Simulation summary

## Li(100) (Im-3m)/SiC2N4(100) (Pn-3m) Schottky contact, coincidence cell 4
r2SCAN+rVV10 with HSE06 band edges results
remark: this method failed a lab check: a barrier's change between two metals on one substrate
electron barrier: 1.03 eV
hole barrier: 4.53 eV

## TaSe3(001) (P21/m)/HfO2(100) (P42/nmc) Schottky contact, coincidence cell 3
r2SCAN+rVV10 with HSE06 band edges results
remark: this method failed a lab check: a barrier's change between two metals on one substrate
electron barrier: 4.76 eV
hole barrier: 1.54 eV

## monolayer ZrNCl on Fe(110)
r2SCAN+rVV10 with HSE06 band edges results
remark: this method failed a lab check: a barrier's change between two contacts, against spectra
electron barrier: 0.121 eV
hole barrier: 2.76 eV

## Ti2C(111) (Fd-3m)/ZrO2(111) (Fm-3m) Schottky contact
r2SCAN+rVV10 with HSE06 band edges results
remark: this method failed a lab check: a barrier's change between two metals on one substrate
electron barrier: 1.02 eV
hole barrier: 3.98 eV

## P-3m1 Zr5Te6(10-11) on Fm-3m GeTe(100)
r2SCAN+rVV10 with HSE06 band edges results
remark: this method failed a lab check: a barrier's change between two metals on one substrate
electron barrier: 0.190 eV
hole barrier: 0.0911 eV

## R-3m PtCoO2(01-12) on Fm-3m ZrO2(110), fit 3
r2SCAN+rVV10 with HSE06 band edges results
remark: this method failed a lab check: a barrier's change between two metals on one substrate
electron barrier: 2.28 eV
hole barrier: 2.72 eV

## Fd-3m NdMg2(110) on F-43m BeS(110)
r2SCAN+rVV10 with HSE06 band edges results
remark: this method failed a lab check: a barrier's change between two metals on one substrate; 4f levels left out
electron barrier: 1.23 eV
hole barrier: 2.85 eV

## 1L-ZrSe2 supported on Ta(111)
r2SCAN+rVV10 with HSE06 band edges results
remark: the sheet didn't stay whole; this method failed a lab check: a barrier's change between two contacts, against spectra
electron barrier: 0.409 eV
hole barrier: 0.633 eV

## P6/mmm SrPd5(10-10) on F-43m SiC(110)
r2SCAN+rVV10 with HSE06 band edges results
remark: this method failed a lab check: a barrier's change between two metals on one substrate
electron barrier: 0.736 eV
hole barrier: 1.49 eV

## C2/m CuAl(11-2) on R-3m RbLaS2(10-14)
r2SCAN+rVV10 with HSE06 band edges results
remark: this method failed a lab check: a barrier's change between two metals on one substrate
electron barrier: 0.877 eV
hole barrier: 2.55 eV

## Tl(0001) coating on ZnWO4(010) (wolframite type)
r2SCAN+rVV10 with HSE06 band edges results
electron barrier: 0.369 eV

## Fm-3m Co2FeSi(100) on I-42m Cu2HgGeS4(001)
r2SCAN+rVV10 with HSE06 band edges results
remark: this method failed a lab check: a barrier's change between two metals on one substrate
electron barrier: -0.10 eV
hole barrier: 1.18 eV

## Ta(100) (Im-3m)/AgScO2(01-12) (R-3m) Schottky contact
r2SCAN+rVV10 with HSE06 band edges results
remark: this method failed a lab check: a barrier's change between two metals on one substrate
electron barrier: 0.30 eV
hole barrier: 3.22 eV

## Nb3Te(110) (Pm-3n)/CuInTe2(110) (I-42d) Schottky contact
r2SCAN+rVV10 with HSE06 band edges results
remark: this method failed a lab check: a barrier's change between two metals on one substrate
electron barrier: 0.51 eV
hole barrier: 0.33 eV

## SrPd5(10-10) (P6/mmm)/MgO(100) (Fm-3m) Schottky contact
r2SCAN+rVV10 with HSE06 band edges results
remark: this method failed a lab check: a barrier's change between two metals on one substrate
electron barrier: 4.34 eV
hole barrier: 2.35 eV

## Y2Au contact to SiGe(110)
r2SCAN with HSE06 band edges results
remark: this method failed its lab check
electron barrier: 0.53 eV
hole barrier: 0.50 eV

## Ir(100) (Fm-3m)/Li3NbO4(100) (I-43m) Schottky contact
r2SCAN+rVV10 with HSE06 band edges results
remark: this method failed a lab check: a barrier's change between two metals on one substrate
electron barrier: 1.97 eV
hole barrier: 3.51 eV

## Rh(111) coating on Ga2O3(100) (β-gallia structure)
r2SCAN+rVV10 with HSE06 band edges results
electron barrier: 0.80 eV

## ErAu2 contact to 4H-SiC(000-1)
r2SCAN with HSE06 band edges results
remark: this method failed its lab check; 4f levels left out
electron barrier: 2.40 eV
hole barrier: 0.73 eV

## YMg(110) (Pm-3m)/ZnSe(110) (F-43m) Schottky contact
r2SCAN+rVV10 with HSE06 band edges results
remark: this method failed a lab check: a barrier's change between two metals on one substrate
electron barrier: 0.36 eV
hole barrier: 1.98 eV

## TiOs contact to ZnO(0001)
r2SCAN with HSE06 band edges results
remark: this method failed its lab check
electron barrier: -0.68 eV
hole barrier: 3.18 eV

## Ru2P contact to Cd2SeTe(110)
r2SCAN with HSE06 band edges results
remark: this method failed its lab check
electron barrier: 0.14 eV
hole barrier: 0.96 eV

## TmIn3(111) (Pm-3m)/Li3P(0001) (P63/mmc) Schottky contact
r2SCAN+rVV10 with HSE06 band edges results
remark: this method failed a lab check: a barrier's change between two metals on one substrate; 4f levels left out
electron barrier: 0.21 eV
hole barrier: 1.08 eV

## TiIr3 contact to AlN(10-10)
r2SCAN with HSE06 band edges results
remark: this method failed its lab check
electron barrier: 2.93 eV
hole barrier: 2.68 eV